Compound	Symmetry	System	Functional	Result	observed
SiO2	C222_1, #20	+2.4% shear deformation between [100] and [010]	PBEsol	lowest optical phonon frequency at Γ (imaginary shown as negative) 41.74 cm⁻¹; mean clamped-ion dielectric constant 2.229; mean long-wavelength refractive index 1.493	unstrained SiO2 (amorphous): electronic permittivity = 2.1; unstrained SiO2 (quartz): refractive index = 1.544 (white light)
TiV12Mo6	P-1	-	r2SCAN	net magnetic moment μ 0.0 μB per atom	-
MgIn2Se4	I-4, #82	-	HSE03	calculated smallest valence-to-conduction band gap at the same k-point 2.163 eV	-
Ba3NpN4	Pmn2_1, #31	-	r2SCAN	E_f -1.0 eV atom⁻¹	-